Calculated properties

## FeNi3 (I4/mmm)
hybrid DFT (HSE06) results
volume of the unit cell (8 atoms): 89.93 Å³

## orthorhombic PbHfO<sub>3</sub> (Ima2, no. 46)
DFT (r2SCAN) results
volume of the unit cell (60 atoms): 844.2 Å³

## Cs2AgBiIBr5 (I4mm)
DFT (PBE) results
volume of the unit cell (Z = 2): 790.9 Å³

## trigonal Pb<sub>3</sub>S<sub>2</sub>Se (P-3m1, no. 164)
PET-OMAD-S (machine-learned potential) results
volume of the unit cell: 159.6 Å³
number of atoms in the cell: 6
volume per atom: 26.61 Å³